Simulation summary

band alignment (HSE06, as a correction to r²SCAN+rVV10) gives SrYScTe4(1 0 0) [Pnma, orthorhombic] (against: water) a HSE06 driving force for photocatalytic H₂ evolution at pH 7 of 0.61 eV, a band-edge overpotential for oxygen evolution χ(O₂) at pH 7 (HSE06) of -0.79 eV and a limiting overpotential available for splitting neutral water on the most stable crystal face at the HSE06 level of -0.79 eV. band alignment (HSE06, as a correction to r²SCAN+rVV10) gives chalcopyrite CuAlS2(1 0 1) a HSE06 driving force for photocatalytic H₂ evolution at pH 7 of 0.90 eV, a band-edge overpotential for oxygen evolution χ(O₂) at pH 7 (HSE06) of 1.02 eV and a limiting overpotential available for splitting neutral water on the most stable crystal face at the HSE06 level of 0.90 eV.